Calculated properties

| crystal | symmetry | functional | remark | result |
|---|---|---|---|---|
| Rb3NdAc2S6 | C2/m | HSE | 4f levels left out | calculated bandgap 3.5 eV |
| Ti3Ni3Pd | P6_3/m | r²SCAN | - | cell volume per atom 14 Å3/atom |